Simulation summary

DFT-r2SCAN predicts that Ag1 In12 Mg3 in P4/mmm, no. 123 has an energy above hull (E_hull) of 33 meV atom⁻¹, a cohesion energy of 2.34 eV atom⁻¹, a N(EF) of 0.40 per eV per atom, a γ_band of 14.9 mJ/(mol K²) and a theoretical density of 6.72 g cm⁻³.

DFT-r2SCAN gives Au7 Ga5 La1 in Imm2, no. 44 an energy above hull (E_hull) of 93 meV atom⁻¹, a cohesion energy of 3.56 eV atom⁻¹, a N(EF) of 0.24 per eV per atom, a γ_band of 7.4 mJ/(mol K²), a theoretical density of 13.05 g cm⁻³ and a formation energy with SOC of -0.323 eV atom⁻¹.

r2SCAN+rVV10 gives La2Ge2Bi in P4/mbm an energy above hull (E_hull) of 92 meV atom⁻¹, a cohesion energy of 4.73 eV atom⁻¹, a N(EF) of 0.45 per eV per atom, a γ_band of 5.25 mJ/(mol K²), a theoretical density of 7.75 g cm⁻³ and a formation energy with SOC of -0.890 eV atom⁻¹.

DFT-r2SCAN predicts that Nb5 Ti1 in Cmmm, no. 65 has an energy above hull (E_hull) of 26 meV atom⁻¹, a cohesion energy of 6.11 eV atom⁻¹, a N(EF) of 1.63 per eV per atom, a γ_band of 23.10 mJ/(mol K²) and a theoretical density of 7.94 g cm⁻³.

r2SCAN+U predicts that Cs2 F12 In1 Mn3 in R3̄m, no. 166 has an energy above hull (E_hull) of 0.0 meV atom⁻¹, a N(EF) of 0.015 per eV per atom, a γ_band of 0.5 mJ/(mol K²) and a theoretical density of 4.12 g cm⁻³.

DFT-r2SCAN gives Ag6 Ga12 In1 in R3̄m, no. 166 an energy above hull (E_hull) of 86 meV atom⁻¹, a cohesion energy of 2.75 eV atom⁻¹, a N(EF) of 0.31 per eV per atom, a γ_band of 14.1 mJ/(mol K²) and a theoretical density of 7.42 g cm⁻³.

DFT-r2SCAN gives PrBC in P212121 an energy above hull (E_hull) of 0.0 meV atom⁻¹, a N(EF) of 0.25 per eV per atom, a γ_band of 1.77 mJ/(mol K²) and a theoretical density of 6.00 g cm⁻³.

DFT-r2SCAN predicts that Fe1 Hf2 in Fd3̄m, no. 227 has an energy above hull (E_hull) of 81 meV atom⁻¹, a N(EF) of 0.63 per eV per atom, a γ_band of 4.47 mJ/(mol K²), a theoretical density of 12.52 g cm⁻³ and a formation energy with SOC of -0.056 eV atom⁻¹.

DFT-r2SCAN predicts that Ag4 Ba1 Zn4 in I4/m, no. 87 has an energy above hull (E_hull) of 67 meV atom⁻¹, a cohesion energy of 2.27 eV atom⁻¹, a N(EF) of 0.35 per eV per atom, a γ_band of 7.47 mJ/(mol K²) and a theoretical density of 7.23 g cm⁻³.

DFT-r2SCAN predicts that NaZn4Sb3 in P63/mmc has an energy above hull (E_hull) of 10 meV atom⁻¹, a cohesion energy of 2.01 eV atom⁻¹, a N(EF) of 0.04 per eV per atom, a γ_band of 0.80 mJ/(mol K²), a theoretical density of 5.44 g cm⁻³ and a formation energy with SOC of -0.190 eV atom⁻¹.

DFT-r2SCAN predicts that B2 Dy3 Ni13 in P6/mmm, no. 191 has an energy above hull (E_hull) of 3 meV atom⁻¹, a N(EF) of 0.51 per eV per atom, a γ_band of 21.8 mJ/(mol K²), a theoretical density of 9.43 g cm⁻³ and a net magnetic moment excluding 4f moments of 0.00 μB per formula unit.

DFT-r2SCAN predicts that Sr2LaCu6 in P6/mmm has an energy above hull (E_hull) of 44 meV atom⁻¹, a cohesion energy of 3.50 eV atom⁻¹, a N(EF) of 0.62 per eV per atom, a γ_band of 13.05 mJ/(mol K²) and a theoretical density of 5.95 g cm⁻³.

DFT-r2SCAN gives N1 Sc1 Zn1 Zr2 in P4/mmm, no. 123 an energy above hull (E_hull) of 63 meV atom⁻¹, a cohesion energy of 5.32 eV atom⁻¹, a N(EF) of 0.44 per eV per atom, a γ_band of 5.15 mJ/(mol K²) and a theoretical density of 5.94 g cm⁻³.

DFT-r2SCAN predicts that O6 Sn1 V2 in C2/m, no. 12 has an energy above hull (E_hull) of 88 meV atom⁻¹, a cohesion energy of 5.59 eV atom⁻¹, a N(EF) of 0.19 per eV per atom, a γ_band of 3.96 mJ/(mol K²), a theoretical density of 5.24 g cm⁻³ and a formation energy with SOC of -2.291 eV atom⁻¹.

DFT-r2SCAN gives Al1 Cu14 Pd1 in Amm2, no. 38 an energy above hull (E_hull) of 35 meV atom⁻¹, a cohesion energy of 3.97 eV atom⁻¹, a N(EF) of 0.29 per eV per atom, a γ_band of 10.9 mJ/(mol K²) and a theoretical density of 8.96 g cm⁻³.

DFT-r2SCAN predicts that Hf1 O6 Ru1 Sr2 in I4/m, no. 87 has an energy above hull (E_hull) of 8 meV atom⁻¹, a cohesion energy of 6.17 eV atom⁻¹, a N(EF) of 0.28 per eV per atom, a γ_band of 6.7 mJ/(mol K²), a theoretical density of 7.10 g cm⁻³ and a formation energy with SOC of -2.844 eV atom⁻¹.

DFT-r2SCAN gives AlTi2V2N3 in P63/mmc an energy above hull (E_hull) of 11 meV atom⁻¹, a cohesion energy of 6.01 eV atom⁻¹, a N(EF) of 0.25 per eV per atom, a γ_band of 4.80 mJ/(mol K²) and a theoretical density of 5.14 g cm⁻³.

r2SCAN+rVV10 gives Bi4 Sc2 Sr3 in C2/m, no. 12 an energy above hull (E_hull) of 83 meV atom⁻¹, a cohesion energy of 3.64 eV atom⁻¹, a N(EF) of 0.45 per eV per atom, a γ_band of 9.45 mJ/(mol K²), a theoretical density of 6.33 g cm⁻³ and a formation energy with SOC of -0.901 eV atom⁻¹.

DFT-r2SCAN gives Si4 Y3 in Cmcm, no. 63 an energy above hull (E_hull) of 43 meV atom⁻¹, a cohesion energy of 5.19 eV atom⁻¹, a N(EF) of 0.29 per eV per atom, a γ_band of 4.83 mJ/(mol K²) and a theoretical density of 4.37 g cm⁻³.

DFT-r2SCAN gives Pd2Ag5Au2 in P-1 an energy above hull (E_hull) of 8 meV atom⁻¹, a cohesion energy of 3.36 eV atom⁻¹, a N(EF) of 0.27 per eV per atom, a γ_band of 5.85 mJ/(mol K²), a theoretical density of 12.65 g cm⁻³ and a formation energy with SOC of -0.098 eV atom⁻¹.

r2SCAN+rVV10 gives Ce2 Pb1 Rb3 S6 in C2/m, no. 12 an energy above hull (E_hull) of 0.0 meV atom⁻¹, a cohesion energy of 4.49 eV atom⁻¹, a N(EF) of 0.90 per eV per atom, a γ_band of 25.4 mJ/(mol K²), a theoretical density of 4.46 g cm⁻³ and a formation energy with SOC of -1.741 eV atom⁻¹.

DFT-r2SCAN predicts that Cu1 Nd1 Sb2 in P4/nmm, no. 129 (remark: 4f levels left out) has an energy above hull (E_hull) of 0.0 meV atom⁻¹, a N(EF) of 0.32 per eV per atom, a γ_band of 3.00 mJ/(mol K²), a theoretical density of 7.78 g cm⁻³ and a formation energy with SOC of -0.771 eV atom⁻¹.

DFT-r2SCAN gives La4 Si7 in C2/m, no. 12 an energy above hull (E_hull) of 21 meV atom⁻¹, a cohesion energy of 5.12 eV atom⁻¹, a N(EF) of 0.46 per eV per atom, a γ_band of 12.0 mJ/(mol K²) and a theoretical density of 4.87 g cm⁻³.

DFT-r2SCAN gives F12 Rb1 Tl4 in Im3̄m, no. 229 an energy above hull (E_hull) of 67 meV atom⁻¹, a cohesion energy of 3.25 eV atom⁻¹, a N(EF) of 0.07 per eV per atom, a γ_band of 2.5 mJ/(mol K²), a theoretical density of 5.51 g cm⁻³ and a formation energy with SOC of -2.061 eV atom⁻¹.